Calculated properties

Crystal  Space group  System  Method  Remark  Energy of substitution [eV]
LuWO4Cl  P-1  F substituting for Cl, 1 in 4  TM  doubtful: it includes the strain energy of another functional's geometry  -1.91